| crystal | symmetry | case | method | highest power factor over relaxation time (300 K) [×10¹⁰ W/(m K² s)] | highest power factor over relaxation time (600 K) [×10¹⁰ W/(m K² s)] | highest power factor over relaxation time (900 K) [×10¹⁰ W/(m K² s)] |
|---|---|---|---|---|---|---|
| Na3InCl6 | P-31c | electrons | HSE06+SOC | 3.3 | 8.1 | 11 |
| barium zinc chloride BaZnCl4 | Pbcn | hole transport | HSE06+SOC | 5.2 | 13 | 16 |
| orthorhombic cesium alanate | - | n-type conduction | r2SCAN+SOC | 21 | 35 | 43 |
| ordered Ga0.75Al0.25N | Pm | hole transport | HSE06+SOC | 13 | 39 | 65 |